Calculated properties

## MgZnSeS (P3m1)
DFT-r2SCAN results
total magnetic moment: 0.00 μB/formula unit

## Ti6NiZn5 (Immm)
DFT-r2SCAN results
total spin moment: 0.00 μB per formula unit

## LaIrGe (P63/mmc)
DFT-PBE results
total spin moment: 0.00 μB per formula unit

## LiMgFeCr2NbO8 (C2/m)
DFT-r2SCAN results
remark: the magnetic order is undecided
net moment: 0.00 μB/formula unit

## Tl3FeF6 (R-3)
DFT-PBE results
net moment per formula unit: 0.00 μB

## SrGd2Co2O7 (P21)
r2SCAN+U results
net moment: 0.00 μB/formula unit

## MnCo2Ni8 (C2/m)
MS-PBEl results
total spin moment per formula unit: 12.60 μB

## Y4Ni3ZrO14 (Pmna)
r2SCAN+U results
total magnetic moment: 0.00 μB/formula unit

## Ta3MoS8 (Cm)
r2SCAN+rVV10 results
net moment: 0.00 μB per formula unit

## VO(PO4) (oxovanadium(V) phosphate) (Cc)
DFT-r2SCAN results
total magnetic moment per formula unit: 0.00 μB

## Li2BaMgTe3 (C2/m)
DFT-r2SCAN results
net moment per formula unit: 0.00 μB

## KIOF4 (Pm)
DFT-r2SCAN results
net moment per formula unit: 0.00 μB